Calculated properties

Q: What does HISS give for Ru2CoAl3 [P4/mmm]?
A: The calculated band gap is 0.0 eV.